DFT results

* CdCl2-type CoCl₂ (R-3m): BLYP (remark: it relaxed far from the starting structure) volume of the conventional unit cell (hexagonal axes) 339.0 Å³, number of atoms in the cell 9, volume per atom 37.67 Å³
* hcp Sc (P6₃/mmc): PBE volume of the conventional unit cell 49.40 Å³, number of atoms in the cell 2, volume per atom 24.70 Å³
* La₃ThAs₄ (Cmmm): r2SCAN volume of the conventional unit cell (Z = 2) 463.7 Å³, volume per atom 28.98 Å³
* HfTiNS (R3m): vdW-DF3-opt1 volume of the conventional unit cell (hexagonal axes, 12 atoms) 156.3 Å³
* BeFe8Ga7Te8O48 (P1): HSE06 volume of the conventional unit cell (Z = 1) 756.0 Å³
* ScPt₂Ni (P4/mmm): r2SCAN volume of the conventional unit cell 59.01 Å³, number of atoms in the cell 4, volume per atom 14.75 Å³
* HfTaC₂ (R-3m): PBEsol volume of the conventional unit cell (hexagonal axes, Z = 3) 138.2 Å³
* Cd3Sc3As3SeS2 (Cm): HSE06 volume of the conventional unit cell (24 atoms) 661.2 Å³, volume per atom 27.55 Å³
* RbPbSbO₄ (P2₁/m): r2SCAN volume of the conventional unit cell (Z = 2) 303.4 Å³
* CuAlTe2 (I-42d): r2SCAN volume of the conventional unit cell (Z = 4) 438.6 Å³
* GaVO3(OH)2 (P-1): r2SCAN+rVV10 volume of the conventional unit cell (Z = 2) 191.5 Å³, volume per atom 10.64 Å³
* MoSeTe (Imm2): rVV10 volume of the conventional unit cell (24 atoms) 576.4 Å³
* CuAl₂Te₃I (Cm): r2SCAN+rVV10 volume of the conventional unit cell 427.6 Å³, number of formula units Z 2
* ZrTa₂O₇ (P2₁/c): r2SCAN volume of the conventional unit cell (80 atoms) 957.6 Å³, volume per atom 11.97 Å³
* HoNiCu₄ (P-6m2): r2SCAN volume of the conventional unit cell (Z = 1) 84.12 Å³, volume per atom 14.02 Å³
* zinc-blende BeSe (F-43m): optB88-vdW volume of the conventional unit cell (8 atoms) 139.1 Å³, volume per atom 17.39 Å³
* Ti₃HfC₃N (Amm2): GFN1-xTB (tight binding) volume of the conventional unit cell 162.9 Å³, number of formula units Z 2
* Ba₂Ga₃Ge (Imm2): PBEsol volume of the conventional unit cell 328.6 Å³, number of formula units Z 2, volume per atom 27.38 Å³
* Fe2YSi2 (I4/mmm): rev-vdW-DF2 volume of the conventional unit cell 148.0 Å³, number of atoms in the cell 10
* MnTiN₂ (P4/mmm): r2SCAN volume of the conventional unit cell (4 atoms) 37.48 Å³
* CdZnGe2As4 (I-4): PBEsol volume of the conventional unit cell (16 atoms) 379.9 Å³, volume per atom 23.74 Å³
* LiScNiPb (F-43m): WC volume of the conventional unit cell (Z = 4) 258.2 Å³
* Li₇VAs₄ (C2/c): PBEsol volume of the conventional unit cell 849.4 Å³, number of formula units Z 4, volume per atom 17.70 Å³
* RbTlZn₂Sb₂ (P-3m1): PET-OMat-S (machine-learned potential) volume of the conventional unit cell 196.9 Å³, number of formula units Z 1
* Cr3Si-type V₃Pt: PBEsol volume of the conventional unit cell 107.5 Å³, number of atoms in the cell 8, volume per atom 13.43 Å³
* Hf4NiPtSi6 (Fmm2): PBEsol volume of the conventional unit cell (Z = 4) 757.5 Å³
* Heusler TiFe₂Sn (Fm-3m): mBEEF volume of the conventional unit cell 213.5 Å³, number of formula units Z 4, volume per atom 13.35 Å³
* MgGa₂S₄ (P-3m1): r2SCAN+rVV10 volume of the conventional unit cell 144.5 Å³, number of atoms in the cell 7
* YAlCO (P6₃mc): PET-MAD-S 1.6 (machine-learned potential) volume of the conventional unit cell (8 atoms) 107.6 Å³
* Ta3Te (Pm-3n): MS-PBEl volume of the conventional unit cell (8 atoms) 145.0 Å³
* BiAs₃S₆ (Pmc2₁): r2SCAN+D3(BJ) volume of the conventional unit cell 457.8 Å³, number of atoms in the cell 20
* BaLu₂S₄ (Fd-3m): MS0 volume of the conventional unit cell 1595 Å³, number of atoms in the cell 56